Calculated properties

| Formula | Symmetry | System | Theory | Calculated minimum direct energy gap [eV] |
|---|---|---|---|---|
| C11H20N2S3 | P1 | - | M06-2X | 6.062 |
| Sr2HfSe4 | I4/mmm | - | HSE06 hybrid DFT | 1.243 |
| HfAg3NaS4 | P-43m | - | HSE12s | 3.082 |
| Sr2CdAs2 | Cmc21 | (100) surface, 8.8 Å film | DFT-LDA | 0.427 |